Calculated properties

GGA-PBEsol gives As2B3InP2 [Cm, No. 8] a unit cell volume of 247.8 Å³ and a number of formula units Z of 2.

r²SCAN gives CdS2SeZn2 [R3m, No. 160] a cell volume V (hexagonal axes) of 403.2 Å³ and a number of atoms in the cell of 18.

r²SCAN predicts that thorium diarsenide (ThAs2) [Pnma, No. 62] has a unit cell volume (Z = 4) of 291.4 Å³ and a volume per atom of 24.28 Å³.

rigid-ion Morse (force field) predicts that ordered Mg0.5Zn0.5O [Cmmm, No. 65] has a unit-cell volume (16 atoms) of 198.1 Å³.

r2SCAN+rVV10 gives uranous oxide (UO2) [Fm-3m, No. 225] a volume of the conventional unit cell (Z = 4) of 162.0 Å³.

r²SCAN predicts that Zn2TiSnO6 [R3] has a volume of the unit cell (hexagonal axes) of 323.3 Å³, a number of atoms in the cell of 30 and a volume per atom of 10.78 Å³.

GGA-PBE gives Mn2NiP6 [Pnnm, No. 58] a conventional cell volume of 236.7 Å³ and a number of atoms in the cell of 18.

GGA-PBEsol predicts that HfPt9Ti2 [P-3m1, No. 164] has a conventional cell volume (Z = 1) of 182.1 Å³.

r²SCAN gives Y3Ni4Pb4 [Immm] a conventional cell volume (Z = 2) of 454.8 Å³.

LAK predicts that ordered Ge0.5Si0.5C [R3m, No. 160] has a volume of the unit cell (hexagonal axes) of 136.8 Å³, a number of atoms in the cell of 12 and a volume per atom of 11.40 Å³.

GGA-PBE predicts that delafossite CuTaN2 [R-3m] has a unit cell volume (hexagonal axes) of 151.4 Å³, a number of formula units Z of 3 and a volume per atom of 12.62 Å³.

HSE predicts that Mg3Nd [Fm-3m, No. 225] has a unit cell volume of 434.8 Å³, a number of atoms in the cell of 16 and a volume per atom of 27.17 Å³.

HSE gives Ba2Sr2Ti2Se7S [P1] a unit-cell volume (14 atoms) of 423.4 Å³.

PET-OMat-S (machine-learned potential) predicts that AlFe6N2P [I-42m, No. 121] has a unit-cell volume of 204.5 Å³ and a number of atoms in the cell of 20.

PBEsol+U gives F6MnRb2V [Fm-3m, No. 225] a unit-cell volume of 596.0 Å³ and a number of formula units Z of 4.

r²SCAN gives RbFe6Co14Ga10 [P-4m2] a unit cell volume of 421.3 Å³ and a number of atoms in the cell of 31.